Computed values

Calculations on a CuMnAs(001)/Nb3Au(100) junction with r2SCAN+rVV10 yield an ideal work of separation of 4.05 J/m^2, a shortest interatomic distance across the interface of 2.53 Å and a work function difference (CuMnAs minus Nb3Au) of 0.39 eV.

Calculations on an InGaAs2(100) [zincblende (110)]/tetragonal GeO2(110) junction with r2SCAN+rVV10 yield an ideal work of separation of 1.17 J/m^2, a shortest interatomic distance across the interface of 1.94 Å and a potential step due to the interface dipole of -1.26 eV.

With r2SCAN+rVV10, we obtain for a Pt(111)/CsAu(110) junction (remark: this method failed a lab check: work of separation) an ideal work of separation of 1.54 J/m^2.

Calculations on a Ge(111)/CaMg2N2(0001) junction with r2SCAN+rVV10 yield an ideal work of separation of 1.38 J/m^2, a shortest interatomic distance across the interface of 1.91 Å and a potential step due to the interface dipole of 2.03 eV.

With r2SCAN+rVV10, we obtain for an Ir3Ge7(100)/TiC(100) junction an ideal work of separation of 2.07 J/m^2, a shortest interatomic distance across the interface of 1.98 Å and a work function difference (Ir3Ge7 minus TiC) of 0.0678 eV.

Calculations on a Co2B(101)/Ca3SnO(110) junction with r2SCAN+rVV10 (remark: this method failed a lab check: work of separation) yield an ideal work of separation of 1.84 J/m^2.

Calculations on Bi(0001)/V2C(111) with r2SCAN+rVV10 yield an ideal work of separation of 1.81 J/m^2, a contact angle of 0 deg and an interface distance d_int of 1.35 Å.

Calculations on a MgAu(110)/TiSi2(111) (Fddd) junction with r2SCAN+rVV10 yield an ideal work of separation of 1.62 J/m^2, a shortest interatomic distance across the interface of 2.40 Å and a work function difference (MgAu minus TiSi2) of -0.433 eV.

Calculations on a ZnWO4(010)/Ca3SnO(100) junction with r2SCAN+rVV10 yield an ideal work of separation of 1.24 J/m^2, a shortest interatomic distance across the interface of 1.95 Å and a potential step due to the interface dipole of 2.09 eV.

Calculations on a BeSe(110)/Bi4Ge3O12(110) junction with r2SCAN+rVV10 yield an ideal work of separation of 1.14 J/m^2, a shortest interatomic distance across the interface of 1.53 Å and a potential step due to the interface dipole of 0.84 eV.

With r2SCAN+rVV10, we obtain for Fm-3m Pt(111) on P21/c MoO2(10-1) an ideal work of separation of 2.02 J/m^2, a shortest interatomic distance across the interface of 2.01 Å and a work function difference (Pt minus MoO2) of 1.03 eV.

With r2SCAN+rVV10, we obtain for a Ti(0001)/Cu3Al(100) junction an ideal work of separation of 3.95 J/m^2, a shortest interatomic distance across the interface of 2.49 Å and a work function difference (Ti minus Cu3Al) of -0.313 eV.

Calculations on a LaBi(100)/Mo5Si3(100) junction with r2SCAN+rVV10 yield an ideal work of separation of 2.21 J/m^2, a shortest interatomic distance across the interface of 2.75 Å and a work function difference (LaBi minus Mo5Si3) of -0.44 eV.

With r2SCAN+rVV10, we obtain for a LiF(100)/tetragonal ZrO2(001) junction an ideal work of separation of 0.481 J/m^2, a shortest interatomic distance across the interface of 2.00 Å and a potential step due to the interface dipole of -1.30 eV.

With r2SCAN+rVV10, we obtain for a Ta4N5(100)/Zn2V2O7(111) junction (remark: this method failed a lab check: work of separation) an ideal work of separation of 2.61 J/m^2.

Calculations on a Cr5B3(001)/ZnAl2Se4(100) junction with r2SCAN+rVV10 (remark: this method failed a lab check: work of separation) yield an ideal work of separation of 2.14 J/m^2.